First-principles data

When Ga17Os6Lu6 (space group Fm-3m, cubic) is calculated with r²SCAN, the net magnetic moment is 0.00 μB/formula unit.

We ran r²SCAN on AlThLa2C (space group P4/mmm, tetragonal) and found that its net magnetic moment is 0.00 μB/formula unit.

When Hg3O (space group P3121) is calculated with r2SCAN+rVV10, the net magnetic moment is 0.00 μB/formula unit.

We ran r²SCAN on InZnGeAs3 (space group C222_1, orthorhombic) and found that its net magnetic moment is 0.00 μB/formula unit.

We ran r2SCAN+rVV10 on OsRbCl6 (space group P4/nmm, tetragonal) and found that its net magnetic moment is 0.00 μB/formula unit.

When MoCo2NiAl2 (space group I4mm) is calculated with HSE12 (remark: doubtful: it relaxed to a cell whose proportions differ from the given one's by over 8%; another spin order may be lower), the net magnetic moment is 3.75 μB/formula unit.

When AuNiMn4N2 (space group P-6m2, hexagonal) is calculated with r²SCAN, the net magnetic moment is 0.00 μB/formula unit.

When Cu3SnO4 (space group Pmm2, orthorhombic) is calculated with HSE (remark: another spin order may be lower), the net magnetic moment is 1.04 μB/formula unit.

When Mn4ThC4 (space group I4/m, tetragonal) is calculated with r²SCAN, the net magnetic moment is 9.86 μB/formula unit.

When Pd3As2Se2 (space group P-3m1, trigonal) is calculated with r²SCAN, the net magnetic moment is 0.00 μB/formula unit.

We ran r2SCAN+rVV10 on Se2Br2 (space group Aea2, orthorhombic) and found that its net magnetic moment is 0.00 μB/formula unit.

We ran r²SCAN on HfCuGe (space group P-62m) and found that its net magnetic moment is 0.00 μB/formula unit.

When Ta2Cu3Tl3S8 (space group C2, monoclinic) is calculated with r²SCAN, the net magnetic moment is 0.00 μB/formula unit.

When natisite-type VLi2SiO5 is calculated with PBE+U (remark: other calculations of this phase find no net moment), the net magnetic moment is 1.00 μB/formula unit.

We ran r²SCAN on In6S7 (space group P2_1/m, monoclinic) and found that its net magnetic moment is 0.00 μB/formula unit.

We ran BEEF-vdW on Ni3FeCa2P4 (space group P-4m2, tetragonal) (remark: not the ground state) and found that its net magnetic moment is 1.71 μB/formula unit.

We ran r2SCAN+rVV10 on AuScGe (space group P6_3mc, hexagonal) and found that its net magnetic moment is 0.00 μB/formula unit.

When OsReNb3 (space group R-3m, rhombohedral) is calculated with r²SCAN, the net magnetic moment is 0.00 μB/formula unit.

When NiFeO3 (space group P-1) is calculated with r2SCAN+U, the net magnetic moment is 0.00 μB/formula unit.

We ran r²SCAN on VB2AsO8 (space group P-4, tetragonal) and found that its net magnetic moment is 0.00 μB/formula unit.

When Li6Cd3As4 (space group P-42m) is calculated with r²SCAN, the net magnetic moment is 0.00 μB/formula unit.

When CsCrMo2O8 (space group P-3m1) is calculated with PBE+U (remark: other calculations of this phase find no net moment), the net magnetic moment is 3.0 μB/formula unit.

We ran PBE+U on CaCuFe4O8 (space group R3m) (remark: another spin order may be lower) and found that its net magnetic moment is 9.00 μB/formula unit.

When NH3OF4 (space group P1, triclinic) is calculated with r2SCAN+rVV10, the net magnetic moment is 0.00 μB/formula unit.

When YTlSe2 (space group R-3m, rhombohedral) is calculated with r²SCAN, the net magnetic moment is 0.00 μB/formula unit.

When Ni2Zr2Si3 (space group Cmcm, orthorhombic) is calculated with r²SCAN, the net magnetic moment is 0.00 μB/formula unit.

We ran r²SCAN on PaBaF7 (space group P2_1/m, monoclinic) and found that its net magnetic moment is 0.00 μB/formula unit.

We ran r²SCAN on RuIrO4 (space group Cmmm) and found that its net magnetic moment is 0.00 μB/formula unit.

When WHgCa2O6 (space group P2_1/c, monoclinic) is calculated with r²SCAN, the net magnetic moment is 0.00 μB/formula unit.

When Ta3FeN6 (space group C2/m, monoclinic) is calculated with r2SCAN+rVV10, the net magnetic moment is 0.00 μB/formula unit.

We ran GGA-PBEsol on Ti2MnCoSb2 (space group R3m) (remark: another spin order may be lower) and found that its net magnetic moment is 1.96 μB/formula unit.

We ran r²SCAN on Pt5LaSi3 (space group Cmcm, orthorhombic) and found that its net magnetic moment is 0.00 μB/formula unit.